DFT results

Calculations on Sc2CoIr5B2 (P4/mbm) (non-spin-polarized) with DFT (r2SCAN) yield a crystallographic density Dx of 14.41 g/cm³, an atomisation energy per atom of 6.74 eV per atom and an electronic density of states at the Fermi level N(EF) of 0.673 per eV per atom.

Calculations on LaScZr2S6 (C2/m) with DFT (r2SCAN) yield a crystallographic density Dx of 4.25 g/cm³, a formation energy with respect to competing phases of 60 meV/atom, an atomisation energy per atom of 5.78 eV per atom and an electronic density of states at the Fermi level N(EF) of 0.34 per eV per atom.

Calculations on amorphous Si0.95Zn0.05Ox with r2SCAN+rVV10 (remark: a learned potential made the glass) yield a mass density ρm of 2.31 g/cm³.

With DFT (r2SCAN), we obtain for Dy3Sc2S7 (C2/m) a crystallographic density Dx of 5.24 g/cm³, a formation energy with respect to competing phases of 10 meV/atom and an electronic density of states at the Fermi level N(EF) of 0.11 per eV per atom.